orthorhombic Ge1 O1 (#19) / r²SCAN / mean longitudinal polar phonon 66 meV
tetragonal In1 Ni2 Sb1 Zr2 (#122) / r²SCAN / mean longitudinal polar phonon 31 meV
trigonal B1 La1 O5 Si1 (#144) / r²SCAN / mean longitudinal polar phonon 64 meV
orthorhombic B1 Ca2 H1 N2 (#62) / r²SCAN / mean longitudinal polar phonon 70 meV